First-principles data

HfTaV4 [F-43m] by r2SCAN => electric field gradient (EFG) Vzz at hafnium nuclei 0.00 ×10²¹ V/m², electric field gradient (EFG) Vzz at tantalum nuclei 0.00 ×10²¹ V/m², electric field gradient (EFG) Vzz at vanadium nuclei 2.25 ×10²¹ V/m², V quadrupolar asymmetry parameter ηQ 0.00, abs(CQ) for V 2.83 MHz, highest-frequency V NQR line 0.606 MHz
tetragonal Ga2RhRuY [I-4m2] by r2SCAN => electric field gradient (EFG) Vzz at rhodium nuclei 8.12 ×10²¹ V/m², Rh quadrupolar asymmetry parameter ηQ 0.00, electric field gradient (EFG) Vzz at gallium nuclei 4.07 ×10²¹ V/m², Ga quadrupolar asymmetry parameter ηQ 0.74, abs(CQ) for Ga 16.8 MHz, highest-frequency Ga NQR line 9.16 MHz
tetragonal IrRh6V [P4/mmm] by r2SCAN => electric field gradient (EFG) Vzz at vanadium nuclei -0.82 ×10²¹ V/m², V quadrupolar asymmetry parameter ηQ 0.00, abs(CQ) for V 1.03 MHz, highest-frequency V NQR line 0.221 MHz
tetragonal Sn4AuPt3Sr2 [P-4m2] by r2SCAN => electric field gradient (EFG) Vzz at strontium nuclei 1.16 ×10²¹ V/m², Sr quadrupolar asymmetry parameter ηQ 0.70, abs(CQ) for Sr 8.57 MHz, highest-frequency Sr NQR line 1.37 MHz
αII-VO5P by r²SCAN+rVV10 => electric field gradient (EFG) Vzz at vanadium nuclei 1.04 ×10²¹ V/m², V quadrupolar asymmetry parameter ηQ 0.00, abs(CQ) for V 1.31 MHz, highest-frequency V NQR line 0.280 MHz, electric field gradient (EFG) Vzz at phosphorus nuclei 0.97 ×10²¹ V/m², P quadrupolar asymmetry parameter ηQ 0.00
Y3CuSiS7 [P63] by r2SCAN => electric field gradient (EFG) Vzz at yttrium nuclei -5.34 ×10²¹ V/m², Y quadrupolar asymmetry parameter ηQ 0.75, electric field gradient (EFG) Vzz at copper nuclei 9.13 ×10²¹ V/m², Cu quadrupolar asymmetry parameter ηQ 0.00, abs(CQ) for Cu 48.6 MHz, highest-frequency Cu NQR line 24.3 MHz
orthorhombic CrInS3 [Cmc2_1] by r²SCAN+rVV10 => electric field gradient (EFG) Vzz at indium nuclei 12.9 ×10²¹ V/m², In quadrupolar asymmetry parameter ηQ 0.74, abs(CQ) for In 240 MHz, highest-frequency In NQR line 38.2 MHz, electric field gradient (EFG) Vzz at chromium nuclei 0.92 ×10²¹ V/m², Cr quadrupolar asymmetry parameter ηQ 0.56
orthorhombic CrV5 [Cmmm] by r2SCAN => electric field gradient (EFG) Vzz at chromium nuclei 0.51 ×10²¹ V/m², Cr quadrupolar asymmetry parameter ηQ 0.17, abs(CQ) for Cr 1.86 MHz, highest-frequency Cr NQR line 0.932 MHz
CuAl2Se4 [I-42m] by r2SCAN => electric field gradient (EFG) Vzz at copper nuclei 1.36 ×10²¹ V/m², Cu quadrupolar asymmetry parameter ηQ 0.00, abs(CQ) for Cu 7.22 MHz, highest-frequency Cu NQR line 3.61 MHz, electric field gradient (EFG) Vzz at aluminum nuclei -0.23 ×10²¹ V/m², Al quadrupolar asymmetry parameter ηQ 0.00
Cs2TlBaBr6 [P21/c] by r²SCAN+rVV10 => electric field gradient (EFG) Vzz at cesium nuclei -2.51 ×10²¹ V/m², Cs quadrupolar asymmetry parameter ηQ 0.65, abs(CQ) for Cs 0.208 MHz, highest-frequency Cs NQR line 0.043 MHz, electric field gradient (EFG) Vzz at thallium nuclei 2.88 ×10²¹ V/m², Tl quadrupolar asymmetry parameter ηQ 0.82
monoclinic Pd8TiSb2 [C2/m] by r2SCAN => electric field gradient (EFG) Vzz at titanium nuclei -2.02 ×10²¹ V/m², Ti quadrupolar asymmetry parameter ηQ 0.47, abs(CQ) for Ti 12.1 MHz, highest-frequency Ti NQR line 2.53 MHz, electric field gradient (EFG) Vzz at antimony nuclei -7.32 ×10²¹ V/m², Sb quadrupolar asymmetry parameter ηQ 0.48
trigonal CdMgS2 [P3m1] by r2SCAN => electric field gradient (EFG) Vzz at magnesium nuclei 1.41 ×10²¹ V/m², Mg quadrupolar asymmetry parameter ηQ 0.00, abs(CQ) for Mg 6.81 MHz, highest-frequency Mg NQR line 2.04 MHz, electric field gradient (EFG) Vzz at cadmium nuclei -10.1 ×10²¹ V/m², Cd quadrupolar asymmetry parameter ηQ 0.00
orthorhombic Zn8Au2Co [Immm] by r2SCAN => electric field gradient (EFG) Vzz at cobalt nuclei -3.83 ×10²¹ V/m², abs(CQ) for Co 38.9 MHz, highest-frequency Co NQR line 7.85 MHz
trigonal InSrRbCl6 [P-31c] by r²SCAN+rVV10 => electric field gradient (EFG) Vzz at chlorine nuclei 10.7 ×10²¹ V/m², Cl quadrupolar asymmetry parameter ηQ 0.31, abs(CQ) for Cl 21.1 MHz, highest-frequency Cl NQR line 10.7 MHz
monoclinic Nb4HfCo2Se12 [C2/m] by r²SCAN+rVV10 => electric field gradient (EFG) Vzz at cobalt nuclei -3.35 ×10²¹ V/m², Co quadrupolar asymmetry parameter ηQ 0.56, abs(CQ) for Co 34.0 MHz, highest-frequency Co NQR line 7.05 MHz, electric field gradient (EFG) Vzz at hafnium nuclei 34.4 ×10²¹ V/m², Hf quadrupolar asymmetry parameter ηQ 0.30
Sr2NiPd4As3 [P-4m2] by r2SCAN => electric field gradient (EFG) Vzz at strontium nuclei -0.50 ×10²¹ V/m², Sr quadrupolar asymmetry parameter ηQ 0.87, abs(CQ) for Sr 3.72 MHz, highest-frequency Sr NQR line 0.581 MHz, electric field gradient (EFG) Vzz at nickel nuclei -3.89 ×10²¹ V/m², Ni quadrupolar asymmetry parameter ηQ 0.00
TaRhCu [Ama2] by r2SCAN => electric field gradient (EFG) Vzz at copper nuclei -0.66 ×10²¹ V/m², Cu quadrupolar asymmetry parameter ηQ 0.36, abs(CQ) for Cu 3.49 MHz, highest-frequency Cu NQR line 1.78 MHz
monoclinic Gd3Si2S8At [C2/c] by r2SCAN => electric field gradient (EFG) Vzz at silicon nuclei -1.05 ×10²¹ V/m², Si quadrupolar asymmetry parameter ηQ 0.36, electric field gradient (EFG) Vzz at astatine nuclei -53.3 ×10²¹ V/m², At quadrupolar asymmetry parameter ηQ 0.28
tetragonal RuHf10Sb5 [I422] by r2SCAN => electric field gradient (EFG) Vzz at ruthenium nuclei 7.22 ×10²¹ V/m², Ru quadrupolar asymmetry parameter ηQ 0.00, abs(CQ) for Ru 80.3 MHz, highest-frequency Ru NQR line 24.1 MHz
rhombohedral In3TeSe3 [R-3] by r²SCAN+rVV10 => electric field gradient (EFG) Vzz at indium nuclei 4.60 ×10²¹ V/m², In quadrupolar asymmetry parameter ηQ 0.77, abs(CQ) for In 85.9 MHz, highest-frequency In NQR line 13.6 MHz, electric field gradient (EFG) Vzz at tellurium nuclei -4.03 ×10²¹ V/m², Te quadrupolar asymmetry parameter ηQ 0.00
triclinic RaPdI4O12 [P1] by r2SCAN => electric field gradient (EFG) Vzz at radium nuclei 23.6 ×10²¹ V/m², Ra quadrupolar asymmetry parameter ηQ 0.97
trigonal MoFe2Ba3O9 [P-3m1] by r²SCAN+U => electric field gradient (EFG) Vzz at iron nuclei 1.68 ×10²¹ V/m², Fe quadrupolar asymmetry parameter ηQ 0.00, electric field gradient (EFG) Vzz at molybdenum nuclei 0.45 ×10²¹ V/m², Mo quadrupolar asymmetry parameter ηQ 0.00, abs(CQ) for Mo 0.239 MHz, highest-frequency Mo NQR line 0.072 MHz
trigonal NpMgRbBr6 [P-31c] by r²SCAN+U => electric field gradient (EFG) Vzz at rubidium nuclei -1.34 ×10²¹ V/m², Rb quadrupolar asymmetry parameter ηQ 0.21, abs(CQ) for Rb 4.32 MHz, highest-frequency Rb NQR line 2.18 MHz, electric field gradient (EFG) Vzz at magnesium nuclei -0.13 ×10²¹ V/m², Mg quadrupolar asymmetry parameter ηQ 0.32
YSb3O9 [P21/m] by r2SCAN => electric field gradient (EFG) Vzz at yttrium nuclei -3.72 ×10²¹ V/m², Y quadrupolar asymmetry parameter ηQ 0.82
monoclinic Hg3TlCl7 [C2/m] by r²SCAN+rVV10 => electric field gradient (EFG) Vzz at thallium nuclei -14.1 ×10²¹ V/m², Tl quadrupolar asymmetry parameter ηQ 0.39
Ti6ZnIn [P4/mmm] by r2SCAN => electric field gradient (EFG) Vzz at zinc nuclei -0.63 ×10²¹ V/m², Zn quadrupolar asymmetry parameter ηQ 0.00, abs(CQ) for Zn 1.87 MHz, highest-frequency Zn NQR line 0.561 MHz, electric field gradient (EFG) Vzz at indium nuclei -0.42 ×10²¹ V/m², In quadrupolar asymmetry parameter ηQ 0.00
rhombohedral ZnAu2Pu [R-3m] by r2SCAN => electric field gradient (EFG) Vzz at zinc nuclei -4.06 ×10²¹ V/m², Zn quadrupolar asymmetry parameter ηQ 0.00, abs(CQ) for Zn 12.0 MHz, highest-frequency Zn NQR line 3.59 MHz
monoclinic GaAuY [C2/m] by r2SCAN => electric field gradient (EFG) Vzz at yttrium nuclei 0.78 ×10²¹ V/m², electric field gradient (EFG) Vzz at gallium nuclei 6.66 ×10²¹ V/m², Ga quadrupolar asymmetry parameter ηQ 0.20, abs(CQ) for Ga 27.5 MHz, highest-frequency Ga NQR line 13.9 MHz
nickelbischofite (NiCl2·6H2O) by r²SCAN+U+rVV10 => electric field gradient (EFG) Vzz at nickel nuclei 3.57 ×10²¹ V/m², Ni quadrupolar asymmetry parameter ηQ 0.04, abs(CQ) for Ni 14.0 MHz, highest-frequency Ni NQR line 6.99 MHz, electric field gradient (EFG) Vzz at chlorine nuclei 6.37 ×10²¹ V/m², Cl quadrupolar asymmetry parameter ηQ 0.01
orthorhombic Co3Cr [Pmmn] by r2SCAN => electric field gradient (EFG) Vzz at chromium nuclei 1.03 ×10²¹ V/m², Cr quadrupolar asymmetry parameter ηQ 0.46, abs(CQ) for Cr 3.74 MHz, highest-frequency Cr NQR line 1.93 MHz
monoclinic VZnBaF7 [P2_1/c] by r²SCAN+U => electric field gradient (EFG) Vzz at barium nuclei -5.94 ×10²¹ V/m², Ba quadrupolar asymmetry parameter ηQ 0.79, abs(CQ) for Ba 33.9 MHz, highest-frequency Ba NQR line 18.6 MHz, electric field gradient (EFG) Vzz at zinc nuclei -4.00 ×10²¹ V/m², Zn quadrupolar asymmetry parameter ηQ 0.90
orthorhombic Al5Pd3Sr [Cmcm] by r2SCAN => electric field gradient (EFG) Vzz at strontium nuclei 1.49 ×10²¹ V/m², Sr quadrupolar asymmetry parameter ηQ 0.31, abs(CQ) for Sr 11.0 MHz, highest-frequency Sr NQR line 1.81 MHz